Calculated properties

Compound, Space group, Case, Theory, Harmonic heat capacity at 298 K by PBEsol [J/(mol K)]
Ho3Fe4Ge4, Immm, -, "PBEsol, harmonic, at constant volume", 258
Hf2N (dihafnium nitride), "P4_2/mnm, No. 136", -, "PBEsol, harmonic, at constant volume", 63.0
Ag2TiO3, C2/c, -, "PBEsol, harmonic, at constant volume", 124.2
TiSn3O8, "Immm, No. 71", element: Ti, "PBEsol, harmonic, at constant volume", 226